According to SevenNet-l3i5 (machine-learned potential), TaTi2Mo3Al2 in C2, #5 has a cell volume V of 253.6 Å³ and a number of formula units Z of 2.